* Ca₂SiSe₅ (space group Cm): DFT (PBEsol) E_form -1.06 eV/atom
* ordered ZnS₀.₂₅Te₀.₇₅ (space group Cm): r²SCAN+D4 E_form -0.63 eV/atom
* Ca₂Pd₄InAs₃ (space group P4̄m2): DFT (r2SCAN) width of the hyperbolic region 0.00 eV, average interband ε₂ between 800 and 2500 nm 32
* YNp3Sb4 (space group Pm-3m): DFT (r2SCAN) cell volume per atom 31.6 Å^3/atom
* Ag₃RuI₂Cl₆ (space group C2/m): r²SCAN+rVV10 Ag 4d contribution to N(EF) in states per eV per Ag atom 0.28, Ru 4d contribution to N(EF) in states per eV per Ru atom 1.23, I 5p contribution to N(EF) in states per eV per I atom 0.65, Cl 3p contribution to N(EF) in states per eV per Cl atom 0.21
* Ba₂TiSnO₆ (space group Fm3̄m), positive charge carriers (holes): r²SCAN+SOC thermopower at 300 K for a doping level of 1e+18 cm⁻³ 739 uV/K, thermopower at 300 K for a doping level of 1e+19 cm⁻³ 541 uV/K, thermopower at 300 K for a doping level of 1e+20 cm⁻³ 345 uV/K, thermopower at 300 K for a doping level of 1e+21 cm⁻³ 158 uV/K
* V₇(PO₄)₆ (space group P1̄): r²SCAN+U elastic tensor component C44 68.7 GPa, elastic tensor component C55 55.8 GPa, elastic tensor component C66 58.2 GPa, elastic tensor component C14 -12.0 GPa, elastic tensor component C15 -19.7 GPa, elastic tensor component C16 -1.3 GPa
* Ba₂PdSn (space group R3m): r²SCAN+rVV10 calculated bandgap energy 0.00 eV